[Boltzmann equation in r2SCAN+U] silver gallium tungsten oxide Ag3Ga3W2O12 [#230], temperature: 300: Tr(κph)/3 at room temperature from the phonon Boltzmann equation at the r2SCAN+U level = 1.64 W m-1 K-1, smallest principal value of the lattice thermal conductivity tensor at room temperature from the Boltzmann transport equation with r²SCAN+U = 1.64 W m-1 K-1, lattice thermal conductivity anisotropy κ_max/κ_min at room temperature (r2SCAN+U, BTE) = 1.00, mode-averaged phonon linewidth normalized by frequency at room temperature in r2SCAN with a Hubbard U correction = 4.0 %, off-diagonal share of the phonon thermal conductivity at room temperature (Hubbard-corrected r2SCAN) = 46 %
[Boltzmann equation in r2SCAN+U+rVV10] PtVF8 [Pmna], temperature: 300 (remark: without scattering by spins): Tr(κph)/3 at room temperature from the phonon Boltzmann equation at the r2SCAN+U level = 4.62 W m-1 K-1